First-principles data

1. usovite-type Ba2CaMnV2F14: HSE06 calculated smallest direct gap 3.60 eV
2. AgNiO(AsO4) (space group P-1): HSE06 calculated smallest direct gap 1.94 eV
3. Tl2GaF5 (space group Cmcm): r2SCAN calculated smallest direct gap 4.62 eV, calculated E_g^SOC 4.34 eV
4. ZnBeO2 (space group I-42d): HSE06 calculated smallest direct gap 4.61 eV, calculated density 4.91 g/cc, energy above the convex hull of competing phases 55 meV atom⁻¹
5. RbPdInF6 (space group C2): HSE06 calculated smallest direct gap 3.63 eV, calculated E_g^SOC 3.56 eV
6. Li3Ni(CO3)(PO4) (space group P21/m): HSE06 calculated smallest direct gap 5.66 eV
7. K2USn2S6 (space group C2/m): HSE06 calculated smallest direct gap 1.49 eV, calculated E_g^SOC 1.15 eV, calculated minimum direct band gap with spin-orbit coupling 1.21 eV
8. MnHfBr6 (space group P-31c): HSE06 calculated smallest direct gap 3.89 eV, calculated E_g^SOC 3.76 eV
9. CuMg2WO6 (space group P1): r2SCAN calculated smallest direct gap 0.97 eV, calculated E_g^SOC 0.90 eV
10. Ba3Sb2O (space group Pbam): HSE06 calculated smallest direct gap 1.04 eV, calculated E_g^SOC 0.89 eV, calculated minimum direct band gap with spin-orbit coupling 1.00 eV
11. UIBr2 (space group Cmcm): HSE06 calculated smallest direct gap 1.66 eV
12. Y3Si2S8Br (space group C2/c): r2SCAN calculated smallest direct gap 2.82 eV
13. HfVCl6 (space group P-31c): HSE06 calculated smallest direct gap 3.27 eV, calculated E_g^SOC 3.22 eV
14. YP5 (space group P21/m): GW (G0W0 from r²SCAN) calculated smallest direct gap 1.38 eV, renormalisation factor Z at the valence-band maximum 0.76, Z factor at the conduction band edge 0.78, calculated E_g^SOC 0.78 eV, calculated minimum direct band gap with spin-orbit coupling 1.38 eV
15. Er7IrI12 (space group R-3): HSE06 (remark: 4f levels left out) calculated smallest direct gap 0.76 eV, calculated E_g^SOC 0.63 eV, calculated minimum direct band gap with spin-orbit coupling 0.71 eV
16. Rb2LiAlAs2 (space group Ibam): r²SCAN+rVV10 calculated smallest direct gap 2.02 eV
17. Mg2CdZnSi3As6S (space group P1): r²SCANh calculated smallest direct gap 2.41 eV, calculated E_g^SOC 2.33 eV, calculated density 4.11 g/cc, energy above the convex hull of competing phases 41 meV atom⁻¹
18. MnNb2O6 (space group Pbcn): HSE06 calculated smallest direct gap 3.46 eV
19. SrEuCdO2Cl2 (space group Cm): HSE06 calculated smallest direct gap 1.49 eV
20. Ce2SeS2 (space group Immm): HSE06 calculated smallest direct gap 2.85 eV
21. Fr2LiCrF6 (space group P-3m1): HSE06 calculated smallest direct gap 6.03 eV, calculated E_g^SOC 5.98 eV
22. LaTaO4 (space group P4/nbm): HSE06 calculated smallest direct gap 6.04 eV, calculated E_g^SOC 5.88 eV, calculated density 7.66 g/cc, energy above the convex hull of competing phases 38 meV atom⁻¹
23. Sr3In2O6 (space group I4/mmm): GW (G0W0 from r²SCAN) calculated smallest direct gap 3.58 eV, renormalisation factor Z at the valence-band maximum 0.77, Z factor at the conduction band edge 0.83, calculated E_g^SOC 2.82 eV, calculated minimum direct band gap with spin-orbit coupling 3.58 eV
24. C6H4N2S4 (space group P21/c): HSE06 calculated smallest direct gap 2.87 eV, calculated E_g^SOC 2.84 eV
25. CsFeScSe3 (space group Cmcm): HSE06 calculated smallest direct gap 1.77 eV
26. LiInI4 (space group P21/c): HSE06 calculated smallest direct gap 3.19 eV, calculated E_g^SOC 2.87 eV, calculated minimum direct band gap with spin-orbit coupling 2.87 eV
27. Sr5Co2F16 (space group Ccce): HSE06 calculated smallest direct gap 4.18 eV
28. PbNpBO6 (space group C2): HSE06 calculated smallest direct gap 2.07 eV, calculated E_g^SOC 1.76 eV, calculated minimum direct band gap with spin-orbit coupling 1.84 eV
29. Ac2PuN4 (space group I4/mmm): HSE06 calculated smallest direct gap 0.86 eV
30. Na2LiMnH6 (space group Fm-3m): r2SCAN calculated smallest direct gap 0.76 eV
31. Sr5P3F (space group P63/mcm): HSE06 calculated smallest direct gap 1.51 eV, calculated E_g^SOC 1.51 eV
32. Mg4NiO5 (space group C2/m): r²SCAN+U calculated smallest direct gap 4.56 eV